According to HSE06, a substitutional Ti impurity at the Mg site (Ti_Mg) in Al28.57Mg14.29O57.14 glass (remark: this method failed its lab check; a learned potential made the glass) has a standard deviation over sites of the +2/+1 transition level above the valence band edge of 0.23 eV and a standard deviation over sites of the +1/0 transition level above the valence band edge of 0.21 eV.

At the r2SCAN+rVV10 with HSE06 band edges level, a Ga monovacancy (V_Ga) in K6Na3GaSb4 [P6_3/mmc] (optimal growth conditions for forming the defect) (remark: further charges may be stable) shows an E_form at the VBM (q = +3) of 0.10 eV, an E_form at the VBM (q = +2) of 0.05 eV, an E_form at the VBM (q = +1) of 0.19 eV, an E_form at the VBM (q = 0) of 1.26 eV, an E_form at the VBM (q = -1) of 2.23 eV and an E_form at the VBM (q = -2) of 3.66 eV.

At the r²SCAN level, Sc2Zn16Al [R3m] shows a compression modulus of 98 GPa.

At the r2SCAN+rVV10 level, Rb2TcI4Br2 [C2/m] shows a mean local plus induced spin moment per Tc atom of 3 μB.

At the r²SCAN level, ZnSiTeO6 [P-31c] shows an rms vibrational amplitude of zinc in the c direction at 298 K of 0.081 Å, a u_rms,⊥c(Zn, 298 K) of 0.084 Å, an rms vibrational amplitude of silicon in the c direction at 298 K of 0.066 Å, a u_rms,⊥c(Si, 298 K) of 0.056 Å, an rms vibrational amplitude of tellurium in the c direction at 298 K of 0.062 Å and a u_rms,⊥c(Te, 298 K) of 0.049 Å.

At the r2SCAN+rVV10 level, NiAu3 [P4/mmm] shows a formation energy from the elements of 0.05 eV per atom.

At the HSE06 level, CuMoO4 [P2_1/c] shows a magnitude of the largest Cu magnetic moment within atomic spheres of 0.76 μB.

According to r²SCAN, La3Pt2 [R-3] has a calculated density of 9.59 g/cc, a signed distance to the hull of all other phases (positive above) of 11 meV atom⁻¹, a cohesive energy (E_coh) of 5.68 eV per atom and a DOS(EF) of 0.89 per eV per atom.

At the r2SCAN with HSE06 band edges level, interstitial Zr in SrZrF6 [Cmme] (remark: further charges may be stable) shows a transition level ε(+4/+3) measured from the VBM of 4.37 eV, a transition level ε(+4/+3) measured down from the CBM of 4.36 eV, a transition level ε(+3/+2) measured from the VBM of 5.18 eV, a transition level ε(+3/+2) measured down from the CBM of 3.54 eV, a transition level ε(+2/+1) measured from the VBM of 7.10 eV and a transition level ε(+2/+1) measured down from the CBM of 1.62 eV.

At the r2SCAN+rVV10 level, RbAgZrSe3 [P2_1/m] shows a formation energy from the elements of -1.27 eV per atom.

At the PBEsol level, Zr2ZnN [Cmcm] shows a lowest optical phonon frequency at Γ (imaginary shown as negative) of 103.9 cm^-1.

According to r2SCAN+rVV10, Ba3MnNpS6 [R-3c] has a separation of the two highest valence bands in the VBM spin channel of 0.00 eV.

According to r2SCAN+U, LiMnRuO4 [P3_121] has a calculated density of 5.09 g/cc, a signed distance to the hull of all other phases (positive above) of 59 meV atom⁻¹ and a DOS(EF) of 0.31 per eV per atom.

At the r2SCAN+rVV10 level, ThPtBi [F-43m] shows a compression modulus of 107 GPa.

At the r²SCAN level, Ba2Sr3Mg3 [Immm] shows a shear modulus G of 10.3 GPa, a modulus of elasticity of 25.0 GPa, a Poisson ratio of 0.21, a calculated density of 2.93 g/cc, a bulk modulus B of 14.5 GPa and a universal anisotropic index of 0.75.

According to r²SCAN, CaCu2Ge2 [I4/mmm] (remark: without LO-TO splitting) has a highest phonon wavenumber at q = 0 (without LO–TO splitting) of 227 cm^-1.

At the GW (G₀W₀@r2SCAN) level, Zn2Fe3CrO8 [R-3m] shows a theoretical bandgap of 2.14 eV.

According to HSE06+SOC, hole-type charge carriers in Ba2YO3F [P4/nmm] has a Seebeck coefficient α for a doping density of 1e+18/cm³ at 900 K of 814 μV/K, a Seebeck coefficient α for a doping density of 1e+19/cm³ at 900 K of 616 μV/K, a Seebeck coefficient α for a doping density of 1e+20/cm³ at 900 K of 418 μV/K and a Seebeck coefficient α for a doping density of 1e+21/cm³ at 900 K of 228 μV/K.

At the r2SCAN+rVV10 level, BaTe2F10 [C2/c] shows an exfoliation energy (E_exf) of 27.7 meV Å⁻², an energy of exfoliation of 51 meV atom⁻¹ and a monolayer ionization energy of 7.88 eV.

At the HSE06 level, Zr2TiPt [P4/mmm] (remark: doubtful: it includes the strain energy of another functional's geometry) shows a formation energy from the elements of -0.55 eV per atom.

According to r2SCAN with HSE06 band edges, Ga on Si's site in LiGaSi2O6 [C2/c] (remark: The perfect crystal gains by a distortion that a defect or a carrier set off in another calculation, so it is probably unstable at 0 K, and these numbers are for the undistorted form) has a zero-phonon line for electron capture in charge state 0 of 5.06 eV, an E_rel (e⁻ capture at q = 0) of 1.26 eV, an average phonon energy ⟨ħω⟩ for electron trapping at a defect of charge 0 of 64 meV, a HR factor S, lower limit (e⁻ capture, charge state 0) of 19.7, a classical barrier height Eb for radiationless electron capture at defect charge 0 of 2.88 eV and an Eem (radiative e⁻ capture, initial charge 0) of 3.80 eV.

According to r2SCAN+rVV10, Si0.54Mg0.46O0.8N0.49 glass (remark: a learned potential made the glass) has a specific heat capacity in the harmonic approximation at 100 K of 0.244 J/g·K, a specific heat capacity in the harmonic approximation at 150 K of 0.420 J/g·K, a specific heat capacity in the harmonic approximation at 200 K of 0.569 J/g·K, a specific heat capacity in the harmonic approximation at 250 K of 0.690 J/g·K, a specific heat capacity in the harmonic approximation at 300 K of 0.787 J/g·K and a specific heat capacity in the harmonic approximation at 400 K of 0.926 J/g·K.

At the r²SCAN level, BaSrZn2F8 [I-4] (evaluated at temperature T = 300 K) shows a cutoff frequency for 50% of the phonon heat transport in 100 nm grains of 44 cm^-1 and a cutoff frequency for 90% of the phonon heat transport in 100 nm grains of 173 cm^-1.

According to r2SCAN+rVV10, Cs2NpBr6 [Fm-3m] has a convex hull distance ΔE_hull of 0.0 meV atom⁻¹, a cohesive energy (E_coh) of 3.65 eV per atom, a calculated density of 4.94 g/cc and a spin-orbit-corrected formation energy per atom of -2.041 eV per atom. As measured, it has a formation enthalpy of -1.9373 eV/atom (298.15 K).

According to r2SCAN+SOC, n-type carriers in YAgS2 [P3m1] has a Seebeck coefficient α for a doping density of 1e+18/cm³ at 300 K of -622 μV/K, a Seebeck coefficient α for a doping density of 1e+19/cm³ at 300 K of -424 μV/K, a Seebeck coefficient α for a doping density of 1e+20/cm³ at 300 K of -233 μV/K and a Seebeck coefficient α for a doping density of 1e+21/cm³ at 300 K of -87 μV/K.

According to r2SCAN with HSE06 band edges, Si on the S site (Si_S) in tetragonal SiS2 [I-42d] (optimal growth conditions for forming the defect) (remark: further charges may be stable) has an E_form at the VBM (q = +1) of 1.09 eV, an E_form at the VBM (q = 0) of 2.64 eV, an E_form at the VBM (q = -1) of 5.23 eV and an E_form at the VBM (q = -2) of 9.25 eV.

According to r²SCAN, Ta2VRu [P4/mmm] has a compression modulus of 241 GPa.

According to r²SCAN, Ca2Be(SeO4)F4 [I-4m2] has a theoretical bandgap of 5.41 eV.

At the r2SCAN+rVV10 level, K3Sr2US6 [C2/m] shows a spin splitting between the valence band edges of 0.62 eV and a CBM offset between the two spin channels of 0.43 eV.

At the LDA level, NaNbS2 [P-6m2] (-3% biaxial strain in the (0001) plane) shows a theoretical bandgap of 0.51 eV.

At the r2SCAN+SOC level, Sc2TiTe4 [C2/m] shows a Ti orbital moment for magnetization along [−0.36 0.35 1] of -0.010 μB and a Ti orbital moment for magnetization along [0.51 −0.30 1] of -0.031 μB.

At the r²SCAN level, PdZn5 [Pmmn] shows a free-carrier plasma energy without interband screening of 8.22 eV, a minimum principal-axis bare plasma energy ħω_p,min of 7.79 eV, a lowest plasmon excitation energy of 12.57 eV, a Q_LSP (−ε′/ε″) at 633 nm of 1.0, a solar absorptance at zero transmittance of 22 % and a VLT (10 nm film) of 23 %.